Ta4C3 (space group No. 160)
functional: RPBE
DFT-RPBE adsorption energy E_ads of H: -0.938 eV

Cr3Si-type Zr3Hg
functional: RPBE
DFT-RPBE adsorption energy E_ads of H: -0.97 eV

InTi3N2 (space group No. 194), (10-10) surface plane
functional: RPBE
DFT-RPBE adsorption energy E_ads of H: -0.376 eV

η-trimanganese dinitride (space group No. 139), (001) surface plane
functional: RPBE
DFT-RPBE adsorption energy E_ads of H: 0.47 eV

Sc2Ni2Hg (space group No. 65), (010) surface plane
functional: RPBE
DFT-RPBE adsorption energy E_ads of H: -0.733 eV
CO adsorption energy (RPBE): -1.67 eV
RPBE adsorption energy of H relative to that of CO: 0.93 eV

YMg5Pd6 (space group No. 65)
functional: RPBE
DFT-RPBE adsorption energy E_ads of H: -0.29 eV

MnAlB (space group No. 63), (010) surface plane, slab: large
functional: RPBE
DFT-RPBE adsorption energy E_ads of H: -0.37 eV
DFT-RPBE adsorption energy E_ads of N: -0.86 eV
DFT-RPBE ΔΔE_ads(H − N): 0.49 eV

FeGaAl (space group No. 47), (010) surface plane
functional: RPBE
DFT-RPBE adsorption energy E_ads of H: -0.623 eV

Ti2CuSb3 (space group P-4m2), (001) surface
functional: RPBE
DFT-RPBE adsorption energy E_ads of H: 0.08 eV

Cu2ZrTe3 (space group No. 12), (100) surface plane, slab: large
functional: RPBE
remark: relaxed again to a volume 9% larger than its try's
DFT-RPBE adsorption energy E_ads of H: 1.03 eV

NiCd (space group No. 227), (111) surface plane, slab: large
functional: RPBE
DFT-RPBE adsorption energy E_ads of H: -0.17 eV
DFT-RPBE adsorption energy E_ads of S: -1.067 eV
DFT-RPBE ΔΔE_ads(H − S): 0.89 eV

Mg4Ag3Al (space group No. 229), (110) surface plane
functional: RPBE
DFT-RPBE adsorption energy E_ads of H: -0.02 eV